Computed values

Task: estimate the r2SCAN + SOC result for holes in Sr2TaN3 (C2/c).
Answer: 600 K Seebeck coefficient when doped to 1e+18 carriers per cubic centimeter 752 uV/K, 600 K Seebeck coefficient when doped to 1e+19 carriers per cubic centimeter 554 uV/K, 600 K Seebeck coefficient when doped to 1e+20 carriers per cubic centimeter 356 uV/K and 600 K Seebeck coefficient when doped to 1e+21 carriers per cubic centimeter 163 uV/K

Task: estimate the HSE06 + SOC result for electrons as charge carriers in monoclinic Li2In2SiS6 (Cc, No. 9).
Answer: 600 K Seebeck coefficient when doped to 1e+18 carriers per cubic centimeter -468 uV/K, 600 K Seebeck coefficient when doped to 1e+19 carriers per cubic centimeter -274 uV/K and 600 K Seebeck coefficient when doped to 1e+20 carriers per cubic centimeter -110 uV/K

Q: What does HSE06 + SOC give for holes in Y2CrN4 (P21/m)?
A: The 600 K Seebeck coefficient when doped to 1e+18 carriers per cubic centimeter is 684 uV/K, the 600 K Seebeck coefficient when doped to 1e+19 carriers per cubic centimeter is 486 uV/K, the 600 K Seebeck coefficient when doped to 1e+20 carriers per cubic centimeter is 288 uV/K and the 600 K Seebeck coefficient when doped to 1e+21 carriers per cubic centimeter is 100 uV/K.

Q: What does r2SCAN + SOC give for free holes in monoclinic CdC5ONH5Cl2 (C2/c, No. 15)?
A: The 600 K Seebeck coefficient when doped to 1e+18 carriers per cubic centimeter is 743 uV/K, the 600 K Seebeck coefficient when doped to 1e+19 carriers per cubic centimeter is 545 uV/K, the 600 K Seebeck coefficient when doped to 1e+20 carriers per cubic centimeter is 346 uV/K and the 600 K Seebeck coefficient when doped to 1e+21 carriers per cubic centimeter is 140 uV/K.

Q: What does HSE06 + SOC give for free holes in tetragonal Ag2HgGeTe4 (I-4, No. 82)?
A: The 600 K Seebeck coefficient when doped to 1e+18 carriers per cubic centimeter is 276 uV/K, the 600 K Seebeck coefficient when doped to 1e+19 carriers per cubic centimeter is 336 uV/K, the 600 K Seebeck coefficient when doped to 1e+20 carriers per cubic centimeter is 162 uV/K and the 600 K Seebeck coefficient when doped to 1e+21 carriers per cubic centimeter is 58 uV/K.

Task: estimate the HSE06 + SOC result for electrons as charge carriers in hexagonal Rb2GeSi3O9 (P63/m, No. 176).
Answer: 600 K Seebeck coefficient when doped to 1e+18 carriers per cubic centimeter -477 uV/K, 600 K Seebeck coefficient when doped to 1e+19 carriers per cubic centimeter -282 uV/K and 600 K Seebeck coefficient when doped to 1e+20 carriers per cubic centimeter -112 uV/K

Q: What does r2SCAN + SOC give for electrons in Na2PdH4 (I4/mmm)?
A: The 600 K Seebeck coefficient when doped to 1e+18 carriers per cubic centimeter is -558 uV/K, the 600 K Seebeck coefficient when doped to 1e+19 carriers per cubic centimeter is -362 uV/K, the 600 K Seebeck coefficient when doped to 1e+20 carriers per cubic centimeter is -182 uV/K and the 600 K Seebeck coefficient when doped to 1e+21 carriers per cubic centimeter is -61 uV/K.

Task: estimate the HSE06 + SOC result for free holes in cubic YOF (F-43m, No. 216).
Answer: 600 K Seebeck coefficient when doped to 1e+18 carriers per cubic centimeter 959 uV/K, 600 K Seebeck coefficient when doped to 1e+19 carriers per cubic centimeter 760 uV/K, 600 K Seebeck coefficient when doped to 1e+20 carriers per cubic centimeter 562 uV/K and 600 K Seebeck coefficient when doped to 1e+21 carriers per cubic centimeter 365 uV/K

Q: What does r2SCAN + SOC give for electrons as charge carriers in tetragonal AgCuIn2Te4 (I-42m, No. 121) (remark: The undoped crystal's own electrons and holes change the coefficient by 10 μV/K or more up to 10¹⁹ per cm³ at 600 K and up to 10¹⁹ at 900 K, and the second set's often at heavier doping and lower temperature too. Those values hang on the gap, and on giving electrons and holes the same relaxation time. r2SCAN usually makes a gap too narrow. HSE06 gives these bands a gap of 0.52 eV)?
A: The 600 K Seebeck coefficient when doped to 1e+18 carriers per cubic centimeter is -155 uV/K, the 600 K Seebeck coefficient when doped to 1e+19 carriers per cubic centimeter is -187 uV/K and the 600 K Seebeck coefficient when doped to 1e+20 carriers per cubic centimeter is -97 uV/K.

Task: estimate the r2SCAN + SOC result for electrons as charge carriers in triclinic CsC4O3N2H4I (P-1, No. 2) (remark: The electrons are so heavy that they may hop rather than move in bands, which the calculation assumes).
Answer: 600 K Seebeck coefficient when doped to 1e+18 carriers per cubic centimeter -738 uV/K, 600 K Seebeck coefficient when doped to 1e+19 carriers per cubic centimeter -539 uV/K, 600 K Seebeck coefficient when doped to 1e+20 carriers per cubic centimeter -340 uV/K and 600 K Seebeck coefficient when doped to 1e+21 carriers per cubic centimeter -136 uV/K

Task: estimate the r2SCAN + SOC result for free holes in orthorhombic LaInTe2 (Amm2, No. 38) (remark: The undoped crystal's own electrons and holes change the coefficient by 10 μV/K or more up to 10¹⁹ per cm³ at 600 K and up to 10²⁰ at 900 K, and the second set's often at heavier doping and lower temperature too. Those values, of which some even have their sign reversed, hang on the gap, and on giving electrons and holes the same relaxation time. r2SCAN usually makes a gap too narrow. HSE06 gives these bands a gap of 0.41 eV).
Answer: 600 K Seebeck coefficient when doped to 1e+18 carriers per cubic centimeter -32 uV/K, 600 K Seebeck coefficient when doped to 1e+19 carriers per cubic centimeter 248 uV/K, 600 K Seebeck coefficient when doped to 1e+20 carriers per cubic centimeter 138 uV/K and 600 K Seebeck coefficient when doped to 1e+21 carriers per cubic centimeter 63 uV/K

Q: What does r2SCAN + SOC give for free holes in monoclinic LiSrB3S6 (Cc, No. 9)?
A: The 600 K Seebeck coefficient when doped to 1e+18 carriers per cubic centimeter is 715 uV/K, the 600 K Seebeck coefficient when doped to 1e+19 carriers per cubic centimeter is 517 uV/K, the 600 K Seebeck coefficient when doped to 1e+20 carriers per cubic centimeter is 318 uV/K and the 600 K Seebeck coefficient when doped to 1e+21 carriers per cubic centimeter is 119 uV/K.

Task: estimate the r2SCAN + SOC result for free holes in B20 OsSi (remark: The undoped crystal's own electrons and holes change the coefficient by 10 μV/K or more up to 10¹⁸ per cm³ at 300 K, up to 10²⁰ at 600 K and up to 10²⁰ at 900 K, and the second set's often at heavier doping and lower temperature too. Those values hang on the gap, and on giving electrons and holes the same relaxation time. HSE06 gives these bands a gap of 0.77 eV).
Answer: 600 K Seebeck coefficient when doped to 1e+18 carriers per cubic centimeter 67 uV/K, 600 K Seebeck coefficient when doped to 1e+19 carriers per cubic centimeter 126 uV/K, 600 K Seebeck coefficient when doped to 1e+20 carriers per cubic centimeter 250 uV/K and 600 K Seebeck coefficient when doped to 1e+21 carriers per cubic centimeter 106 uV/K

Q: What does HSE06 + SOC give for free holes in trigonal Hf2Se3S (P-3m1, No. 164)?
A: The 600 K Seebeck coefficient when doped to 1e+18 carriers per cubic centimeter is 575 uV/K, the 600 K Seebeck coefficient when doped to 1e+19 carriers per cubic centimeter is 380 uV/K, the 600 K Seebeck coefficient when doped to 1e+20 carriers per cubic centimeter is 199 uV/K and the 600 K Seebeck coefficient when doped to 1e+21 carriers per cubic centimeter is 64 uV/K.

Q: What does r2SCAN + SOC give for free holes in monoclinic YBiO3 (C2/m, No. 12)?
A: The 600 K Seebeck coefficient when doped to 1e+18 carriers per cubic centimeter is 728 uV/K, the 600 K Seebeck coefficient when doped to 1e+19 carriers per cubic centimeter is 529 uV/K, the 600 K Seebeck coefficient when doped to 1e+20 carriers per cubic centimeter is 331 uV/K and the 600 K Seebeck coefficient when doped to 1e+21 carriers per cubic centimeter is 137 uV/K.

Q: What does r2SCAN + SOC give for free holes in trigonal LaPdSbO6 (P312, No. 149)?
A: The 600 K Seebeck coefficient when doped to 1e+18 carriers per cubic centimeter is 825 uV/K, the 600 K Seebeck coefficient when doped to 1e+19 carriers per cubic centimeter is 626 uV/K, the 600 K Seebeck coefficient when doped to 1e+20 carriers per cubic centimeter is 428 uV/K and the 600 K Seebeck coefficient when doped to 1e+21 carriers per cubic centimeter is 231 uV/K.

Q: What does HSE06 + SOC give for free holes in γ-MnP4?
A: The 600 K Seebeck coefficient when doped to 1e+18 carriers per cubic centimeter is 669 uV/K, the 600 K Seebeck coefficient when doped to 1e+19 carriers per cubic centimeter is 471 uV/K, the 600 K Seebeck coefficient when doped to 1e+20 carriers per cubic centimeter is 280 uV/K and the 600 K Seebeck coefficient when doped to 1e+21 carriers per cubic centimeter is 136 uV/K.

Q: What does HSE give for free holes in hexagonal DyIr3B2 (P6/mmm, No. 191)?
A: The 600 K Seebeck coefficient when doped to 1e+18 carriers per cubic centimeter is -12 uV/K, the 600 K Seebeck coefficient when doped to 1e+19 carriers per cubic centimeter is -12 uV/K, the 600 K Seebeck coefficient when doped to 1e+20 carriers per cubic centimeter is -12 uV/K and the 600 K Seebeck coefficient when doped to 1e+21 carriers per cubic centimeter is -12 uV/K.

Q: What does HSE06 + SOC give for electrons as charge carriers in tetragonal Cs2HgO2 (I4/mmm, No. 139)?
A: The 600 K Seebeck coefficient when doped to 1e+18 carriers per cubic centimeter is -729 uV/K, the 600 K Seebeck coefficient when doped to 1e+19 carriers per cubic centimeter is -531 uV/K, the 600 K Seebeck coefficient when doped to 1e+20 carriers per cubic centimeter is -335 uV/K and the 600 K Seebeck coefficient when doped to 1e+21 carriers per cubic centimeter is -158 uV/K.

Q: What does HSE give for free holes in tetragonal NdZnSbO (P4/nmm, No. 129)?
A: The 600 K Seebeck coefficient when doped to 1e+18 carriers per cubic centimeter is 668 uV/K, the 600 K Seebeck coefficient when doped to 1e+19 carriers per cubic centimeter is 470 uV/K, the 600 K Seebeck coefficient when doped to 1e+20 carriers per cubic centimeter is 274 uV/K and the 600 K Seebeck coefficient when doped to 1e+21 carriers per cubic centimeter is 89 uV/K.

Task: estimate the HSE06 + SOC result for free holes in spinel ZnIn2S4.
Answer: 600 K Seebeck coefficient when doped to 1e+18 carriers per cubic centimeter 802 uV/K, 600 K Seebeck coefficient when doped to 1e+19 carriers per cubic centimeter 604 uV/K, 600 K Seebeck coefficient when doped to 1e+20 carriers per cubic centimeter 405 uV/K and 600 K Seebeck coefficient when doped to 1e+21 carriers per cubic centimeter 208 uV/K

Q: What does r2SCAN + SOC give for electrons as charge carriers in monoclinic MgAl2Te2Se2 (C2, No. 5)?
A: The 600 K Seebeck coefficient when doped to 1e+18 carriers per cubic centimeter is -456 uV/K, the 600 K Seebeck coefficient when doped to 1e+19 carriers per cubic centimeter is -263 uV/K and the 600 K Seebeck coefficient when doped to 1e+20 carriers per cubic centimeter is -110 uV/K.